Crystal, Space group, System, Functional, Result
rhombohedral Pb₃I₄Br₂, "R3̄m, rhombohedral", -, r2SCAN+rVV10, nearest neighbours (Pb–Br) 3.05 Å; nearest neighbours (Pb–I) 3.23 Å
monoclinic BaAu₂As₂, "P2₁/m, monoclinic", -, DFT (r2SCAN), unscreened plasma energy of free electrons 3.69 eV; least unscreened plasma energy over polarisations 2.24 eV; lowest plasmon 11.95 eV; sunlight absorbed by an opaque piece 49 %; daylight through a 10 nm film 37 %; width of hyperbolic range 0.00 eV
orthorhombic Nb₃GeC, "Cmcm, orthorhombic", -, DFT (r2SCAN), interband ε2 (3 eV) 14; interband ε2 (5 eV) 10
rhombohedral CrVF₆, "R3̄, rhombohedral", temp. 600 K, r2SCAN+U, frequency below which heat is carried (50%) 88 cm-1; frequency below which heat is carried (90%) 335 cm-1